{"formula": "tetragonal BiOI(001)/cubic PbSe(100) heterojunction", "xc": "r2SCAN+rVV10 with HSE06 band edges", "valence band offset E_v(BiOI) − E_v(PbSe) [eV]": -2.33, "conduction band offset E_c(BiOI) − E_c(PbSe) [eV]": -0.634}
{"formula": "SbS2", "sg": "C2/m", "case": "two-dimensional (2D) nanosheet, layer count 1", "xc": "HSE06+D3", "surface IP [eV]": 5.2}